First-principles data

- potassium vanadium nitride (KVN2) in Fd-3m: SCAN+rVV10 volume of the unit cell (32 atoms) 551.2 Å³
- SrPtSn3 intermetallic in Fmm2: DFT (r2SCAN) conventional cell volume 525.2 Å³, number of atoms in the cell 20, volume per atom 26.26 Å³
- hexagonal disilver oxide: MACE-MPA-0 (machine-learned potential) unit cell volume (Z = 1) 43.51 Å³
- silver bismuth indium selenide (AgBi2InSe5) in Cmc2_1: r2SCAN+rVV10 cell volume V (Z = 4) 977.8 Å³, volume per atom 27.16 Å³
- SrLiSn intermetallic in P-6m2: MACE-MPA-0 (machine-learned potential) unit cell volume (Z = 1) 85.91 Å³
- SrHg(SeO3)2 in P2_1/c: DFT (r2SCAN) cell volume V (20 atoms) 344.8 Å³
- CH6N6O5 in P-1: r2SCAN+rVV10 volume of the conventional unit cell 304.6 Å³, number of formula units Z 2
- monoclinic nickel tungsten oxide: DFT (r2SCAN) unit-cell volume 127.2 Å³, number of formula units Z 2